Computed values

| compound | symmetry | method | conventional cell volume [Å³] | number of formula units Z | volume per atom [Å³] |
|---|---|---|---|---|---|
| hexagonal Pt3B | P6322 | r2SCAN meta-GGA | 109.3 | 2 | 13.66 |